## CoAu5In2 (Pmm2)
GGA-PBEsol results
remark: another spin order may be lower
magnetic moment: 1.34 μB per formula unit

## Hf3TiBr10I2 (Cm)
r²SCAN results
remark: another spin order may be lower
total spin moment: 2.00 μB/formula unit

## SrNiTi(PO4)3 (R3)
r²SCAN+U results
total spin moment: 1.00 μB/formula unit

## BeH(BH4) (I-4)
r²SCAN results
net magnetic moment: 0.00 μB/formula unit

## Rb2BaNpO5 (Immm)
r²SCAN results
total magnetic moment per formula unit: 0.00 μB

## La2Pd5Cu5 (Pmmm)
r²SCAN results
total spin moment: 0.00 μB per formula unit

## LiRu3Si2 (P6/mmm)
SCAN results
remark: another spin order may be lower
magnetic moment per formula unit: 2.27 μB

## Zr3Rh2PtSn3 (Imm2)
r²SCAN results
magnetic moment: 0.00 μB/formula unit

## FePtNi2 (Imma)
BLYP results
remark: another spin order may be lower
net magnetic moment: 4.61 μB per formula unit

## Cu2Sc5Te8 (R-3m)
rev-vdW-DF2 results
magnetic moment per formula unit: 0.00 μB

## PdPtTe3 (R-3m)
rev-vdW-DF2 results
magnetic moment per formula unit: 0.00 μB

## Lu2Co(SO4)2(TeO3)2 (P-1)
r²SCAN+U results
remark: the magnetic order is undecided
total spin moment: 3.00 μB/formula unit